Computed values

| compound | functional | conduction-band edge of the second layer above that of the first layer [eV] | valence-band edge of the first layer above that of the second layer [eV] | calculated band gap Eg of the first layer [eV] | calculated band gap Eg of the second layer [eV] |
|---|---|---|---|---|---|
| In0.3125Al0.6875As0.875Sb0.125–In0.5Ga0.5P0.75Sb0.25 heterointerface, coherently strained to (001)-oriented InP | HSE06 + spin-orbit coupling | -0.280 | -0.211 | 1.535 | 1.043 |